{"formula": "K2Hf3O6(O2)", "sg": "P2_1/m", "xc": "r2SCAN0", "unit cell volume [Å³]": 381.7, "number of atoms in the cell": 26, "volume per atom [Å³]": 14.68}
{"formula": "MgInBr2Cl", "sg": "P4/mmm", "xc": "TPSSh", "unit cell volume [Å³]": 139.1, "number of formula units Z": 1}